Calculated properties

r2SCAN predicts that orthorhombic Ga₂Co (space group Fddd) has a wavelength of the reflectance dip of 570 nm and a R_min at the reflectivity dip of 39 %.

HSE06 gives monoclinic GaZnAgS₃ (space group Cm) a V/N of 21 Å³ per atom.

r2SCAN gives FeNi6Zn (space group Fm-3m) a largest atomic magnetic moment of 3.16 Bohr magnetons, a μ_0M of 0.89 T, a magnitude of the spin polarization at the Fermi level of 35 % and an E(lowest non-FM order) − E(FM) of 69 meV per magnetic atom.

HSE06 gives electrons trapped by the film itself in Y₂O₃ glass (site-to-site average) (remark: this method failed its lab check; a learned potential made the glass) an effective U for charge state -1 of 0.16 eV.

r2SCAN gives Zr2Rh2Zn (space group Immm) a D(E_F) of 0.82 per eV per atom.

r²SCAN with spin–orbit coupling gives trigonal Ru₂Fe₃V₄ (space group P-3m1) a spin magnetization of 0.56 T.

r2SCAN gives B19′ CuZr martensite a magnitude of the Cu quadrupole coupling constant of 26.7 MHz and a highest Cu NQR frequency of 13.4 MHz.

r2SCAN predicts that monoclinic Ag₅Pd₂ (space group C2/m) has an unscreened intraband plasma energy of 6.68 eV, a smallest eigenvalue of the unscreened plasma frequency tensor of 6.05 eV, a plasmonic quality factor −ε_1/ε_2 at 633 nm of 0.60, a total solar absorptance of an opaque surface of 31 %, a visible transmittance T_vis at a film thickness of 10 nm of 36 % and a bandwidth of hyperbolic dispersion of 0.00 eV.

r²SCAN+rVV10 shifted to the HSE06 gap gives trigonal PuAgLiCl₆ (space group P-31c) a calculated onset energy in excess of the band gap E_g of 0.04 eV, a lowest photon energy with direct absorption coefficient α_dir ≥ 10 μm⁻¹ of 2.38 eV, a direct absorption coefficient at 589 nm of 6.2 per μm and an ideal solar cell efficiency for a 0.5 μm thick absorber with direct absorption only of 22.2 %.

HSE06 predicts that tetragonal TiBa₃O₅ (space group P4/ncc) has a calculated bandgap energy of 4.3 eV.

r2SCAN gives rhombohedral Y(HCO₂)₃ (space group R3m) a NLO coefficient d_powder of 1.49 pm/V, a max. d_SHG (all polarizations parallel) of 2.12 pm/V and a Miller's rule coefficient Δ of 0.198 pm/V.

r²SCAN+rVV10 gives RbTlRhCl6 (space group P312) a total magnetic moment per atom of 0.0 Bohr magnetons per atom.